Within PBEsol, WAu3 (Pmmm) (lattice parameters set to WPt3 values) is found to have a lowest optical phonon at the zone centre (negative if imaginary) of 66.97 cm⁻¹. Within r2SCAN+U, Li4CrOsO6 (C2) is found to have a theoretical least direct gap of 1.63 eV and a theoretical band gap with spin-orbit coupling of 1.28 eV. Pd2Ir2S5 (Pbcn) was studied in r2SCAN+rVV10, where its theoretical band gap equals 0.00 eV. Within r2SCAN, CaMg14Hf (P4/mmm) is found to have a permittivity at 633 nm (ε1) of -22 and a permittivity at 633 nm (ε2) of 19. BaCaCr2O8 (P-3m1) was studied in r2SCAN shifted to the HSE06 gap, where its refractive index at long wavelengths equals 1.90, its electronic permittivity equals 3.61, its refractive index at 589 nm equals 1.97, its birefringence at long wavelengths equals 0.003, its birefringence at 589 nm equals 0.012 and its Abbe number equals 19. Within r2SCAN, Ba2Sr3Al5Ge (P-6m2) is found to have a mean Bader basin volume (Ba) of 31.5 Å³, a mean Bader basin volume (Sr) of 21.6 Å³, a mean Bader basin volume (Al) of 28.0 Å³ and a mean Bader basin volume (Ge) of 54.0 Å³. Sc2Hf2Ag (I4/mmm) was studied in r2SCAN, where its mean Bader charge (Sc) equals 1.26 e, its mean Bader charge (Hf) equals -0.50 e and its mean Bader charge (Ag) equals -1.43 e. Nb6MnIn (Pm-3) was studied in r2SCAN, where its shear modulus equals 84.8 GPa, its Young's modulus equals 216 GPa, its Poisson ratio equals 0.27, its density equals 8.40 g/cm³, its hydrostatic bulk modulus equals 158 GPa and its universal anisotropy index equals 0.22. Within r2SCAN+rVV10, Fd-3m C (100) on top of P63/mmc MoTe2 (0001) is found to have a shortest distance across of 2.35 Å. Within r2SCAN, PdAuS2 (R-3m) is found to have a states at the Fermi level per eV per atom of its element (Pd 4d) of 0.77, a states at the Fermi level per eV per atom of its element (Au 5d) of 0.096 and a states at the Fermi level per eV per atom of its element (S 3p) of 0.51. (N2H6)(BF4)2 (P-1) was studied in r2SCAN+rVV10, where its energy above hull equals 51 meV/atom, its cohesive energy equals 4.34 eV/atom and its density equals 2.27 g/cm³. glassy tantalum gallium hafnium oxide (Ga/(Ta+Ga+Hf) = 0.17, Hf/(Ta+Ga+Hf) = 0.11) was studied in r2SCAN+rVV10 (remark: a learned potential made the glass), where its density equals 7.37 g/cm³.